Calculated properties

According to DD-r2SCANH, Ba3Bi2Se6 (R-3m) (on the lattice of Sr3Bi2Se6) has a calculated band gap of 1.21 eV. According to SCAN, ordered HgTe0.5S0.5 (P4/mmm) has a calculated band gap of 0.00 eV. According to HSE, TlCo2O4 (P2/m) has a calculated band gap of 1.18 eV. According to HSE, BaBiO(BO3) (Pnma) has a calculated band gap of 5.04 eV. According to r²SCAN, TaMnNi14 (P4/mmm) has a calculated band gap of 0.00 eV. At the GGA-PBEsol level, La2CuAu (Amm2) shows a calculated band gap of 0.00 eV. At the HSE06+D3 level, Bi4Sb2S3 (P-3m1) (+2.25% biaxial strain in the (0001) plane, other dimensions held) shows a calculated band gap of 0.74 eV. According to r²SCAN, BaNi2Ga (R-3m) has a calculated band gap of 0.00 eV. At the r²SCAN level, Sc5Mg2Hf (I4/mmm) shows a calculated band gap of 0.00 eV. At the HSEsol level, In2AlN3 (P-3m1) (+0.8% biaxial strain in the (0001) plane) shows a calculated band gap of 2.06 eV. According to HSE, Lu(OH)3 (lutetium trihydroxide) (R-3) has a calculated band gap of 6.64 eV. According to HSE, Fr2YAgF6 (Fm-3m) has a calculated band gap of 5.16 eV.